First-principles data

Compound, Space group, Functional, Remark, Result
Nb6TeS, Pm-3, HSE06 hybrid DFT, -, volume of the unit cell 135.1 Å³; number of atoms in the cell 8; volume per atom 16.88 Å³
Cd2SnO4 (dicadmium stannate), No. 55, r2SCAN meta-GGA, -, unit cell volume (14 atoms) 178.9 Å³
TiFeSb, F-43m, r2SCAN meta-GGA, -, cell volume 216.1 Å³; number of formula units Z 4
HgPSeS2, No. 12, r2SCAN+D3(BJ), -, conventional cell volume 474.2 Å³; number of formula units Z 4
ZrSi4C3Ge2, No. 160, r2SCAN+rVV10, -, "unit cell volume (hexagonal axes, Z = 3) 423.0 Å³"
AlGaPAs, No. 160, DFT (PBE), -, cell volume V (hexagonal axes) 266.6 Å³; number of formula units Z 3
La2InGaO6, C2/m, r2SCAN meta-GGA, -, unit cell volume (20 atoms) 259.4 Å³; volume per atom 12.97 Å³
Hf3CuSi3As3, No. 129, r2SCAN meta-GGA, -, cell volume 338.6 Å³; number of formula units Z 2
Mg4SnSiO8, No. 216, PET-OMAD-S (machine-learned potential), -, unit cell volume 584.9 Å³; number of formula units Z 4; volume per atom 10.44 Å³
Hf2TiPd2Ni2Sb4, No. 6, PET-OMat-S (machine-learned potential), -, unit cell volume (Z = 1) 214.5 Å³
Mg3RhAl3Si2, P-62m, PET-MAD-S 1.6 (machine-learned potential), -, volume of the unit cell (9 atoms) 151.8 Å³
β-silver mercuric iodide, -, r2SCAN meta-GGA, -, cell volume 534.2 Å³; number of atoms in the cell 14
La2MnGa10, I4/mmm, DFT (PBE), -, volume of the conventional unit cell (26 atoms) 518.2 Å³; volume per atom 19.93 Å³
AgFe2GaTe4, No. 121, r2SCAN+rVV10, -, unit cell volume 459.8 Å³; number of atoms in the cell 16
Sc3GaN4, C2/m, r2SCAN meta-GGA, -, unit cell volume (16 atoms) 174.8 Å³
NbSi5C4Ge2, P3m1, r2SCAN-L, -, cell volume (Z = 1) 165.0 Å³; volume per atom 13.75 Å³
Ba2HfNb4O9, No. 123, r2SCAN meta-GGA, -, conventional cell volume 217.4 Å³; number of formula units Z 1; volume per atom 13.59 Å³
Cu2CdSiSe4, No. 121, r2SCAN meta-GGA, -, unit-cell volume (16 atoms) 358.2 Å³
HfTiN2O, No. 107, PBEsol+U, -, cell volume V (Z = 2) 158.7 Å³; volume per atom 15.87 Å³
Ca3NiMnO6, R-3c, DFT (PBEsol), not the ground state, cell volume V (hexagonal axes) 740.7 Å³; number of formula units Z 6; volume per atom 11.22 Å³
Mg2CdO3, Immm, DFT (PBEsol), -, volume of the unit cell (Z = 2) 128.7 Å³
CoOsF6, R-3, r2SCAN+rVV10, -, cell volume V (hexagonal axes) 290.9 Å³; number of atoms in the cell 24
CuRuO4, No. 14, r2SCAN meta-GGA, -, unit cell volume (Z = 2) 121.3 Å³
alpha-trigermanium tetranitride, -, PET-OMat-S (machine-learned potential), -, unit cell volume 357.6 Å³; number of atoms in the cell 28